DFT results

Crystal	Space group	Method	Result
niobium phosphide	No. 109	DFT-PBE	conventional cell volume (8 atoms) 127.8 Å³
ScMnWO6	C2/c	PBE+U	conventional cell volume (36 atoms) 423.4 Å³; volume per atom 11.76 Å³
GaB2Sb2P	No. 38	rVV10	conventional cell volume 502.6 Å³; number of formula units Z 4
LaTh	No. 123	r2SCAN+rVV10	conventional cell volume (Z = 1) 65.46 Å³; volume per atom 32.73 Å³
Sr3Cu2As4	No. 12	DFT-r2SCAN	conventional cell volume (18 atoms) 429.7 Å³
Ge2SiO6	Ibam	DFT-HSE06	conventional cell volume (Z = 4) 558.0 Å³; volume per atom 15.50 Å³
CsAgF2	No. 123	PET-MAD-S 1.6 (machine-learned potential)	conventional cell volume 84.90 Å³; number of formula units Z 1
Y3Mg3Ga2Si	No. 174	DFT-r2SCAN	conventional cell volume (9 atoms) 198.9 Å³
CaRuCuSi2	No. 119	DFT-r2SCAN	conventional cell volume 163.2 Å³; number of formula units Z 2
CoTi2Ge2	No. 127	DFT-PBEsol	conventional cell volume 143.5 Å³; number of formula units Z 2; volume per atom 14.35 Å³
Li3Ni2SbO6	No. 12	AM05	conventional cell volume (24 atoms) 227.4 Å³
Si2CGe	No. 160	DFT (LDA)	conventional cell volume (hexagonal axes, Z = 3) 173.2 Å³
MgPt2Zn3	No. 65	DFT-HSE06	conventional cell volume 196.8 Å³; number of formula units Z 2
Heusler HoAu2In	-	MACE-MPA-0 (machine-learned potential)	conventional cell volume (Z = 4) 341.0 Å³
DyAlB4	No. 65	DFT-r2SCAN	conventional cell volume (Z = 4) 243.4 Å³
Ru2PtNiSi4	No. 6	PET-OMat-S (machine-learned potential)	conventional cell volume (Z = 1) 109.8 Å³